* MoF3 in Pm-3m: r2SCAN+U formation energy from the elements -2.77 eV atom⁻¹
* Y3NiIr in C2/m: r2SCAN L* 78, CIELAB a* -1, b* 2, chroma C* 2
* AlSiS in R-3m: r2SCAN+rVV10 Al root mean square displacement (1D RMSD) at 298 K 0.097 angstrom, Si root mean square displacement (1D RMSD) at 298 K 0.093 angstrom, S root mean square displacement (1D RMSD) at 298 K 0.096 angstrom
* Cd4Te3S in Pmn21, (110) slab, top layer Te, then Cd and Te: r2SCAN+rVV10 calculated E_gap at the surface 1.22 eV
* TaVMo in Imma, (121) slab: r2SCAN WF 4.12 eV
* RbKMg2Sb2 in P4mm: r2SCAN+rVV10 shifted to the HSE06 gap refractive index perpendicular to the c axis at 589 nm 3.25, refractive index along the c axis at 589 nm 3.04
* Li2CoN in Immm, double counting: fixed, bands: r2scan, kelvin: 600: r2SCAN+DMFT at 600 K with a fixed double counting, paramagnetic DMFT gap in the paramagnetic phase 0.0 eV, largest long-lived local moment along one axis in paramagnetic DMFT 0.85 μB, max. local √⟨m_z²⟩ (DMFT) 1.59 μB
* Y3IrAu2Zn3 in P-62m: r2SCAN Y-4d N(E_F) per eV per Y atom 1.20, Ir-5d N(E_F) per eV per Ir atom 0.53, Au-5d N(E_F) per eV per Au atom 0.071, Zn-3d N(E_F) per eV per Zn atom 0.011
* SrInSn4 in F-43m: r2SCAN formation energy from the elements -0.17 eV atom⁻¹
* MoNi3 in Pmmn, -2.4% biaxial strain in the (010) plane: HSE06 calculated band gap 0.00 eV
* Sc2HfZn in P4/mmm: mBEEF density of states N(E) averaged over approximately E_F ± 0.2 eV 0.931 states/eV per atom, average v_F 2.383 10⁵ m/s
* RbCu2I3 in Cmcm: r2SCAN+rVV10 minimum copper–iodine bond distance d_min 2.59 angstrom, minimum rubidium–iodine bond distance d_min 3.65 angstrom